{"compound": "monoclinic Ca2FeO6Re", "space_group": "P21/c, no. 14", "method": "DFT-r2SCAN", "crystallographic density D_x [g/cm³]": 6.09, "energy above the convex hull of competing phases [meV per atom]": -34, "cohesive energy E_c [eV per atom]": 5.77, "density of states at the Fermi energy [per eV per atom]": 0.34}